We ran PBEsol on tetragonal TaRu intermetallic (space group P4/mmm, No. 123) (+1.5% axial strain in the [001] direction) (remark: doubtful: two programs disagree under PBEsol) and found that its extinction coefficient at 193 nm is 3.195.